cubic ZrV2O7 [Pa-3] by r2SCAN+U with independent particles and r2SCAN+U's gap, at 589 nm → birefringence at 589 nm, if that lies below the direct gap 0.000, refractive index at 589 nm, if that lies below the direct gap 2.20